Calculated properties

Task: estimate the r²SCAN result for ThCr2Si2-type SrRh₂As₂.
Answer: bulk modulus 86 GPa

Q: What does r²SCAN give for Pd2Pt5Cu (space group I4/mmm)?
A: The bulk modulus is 236 GPa.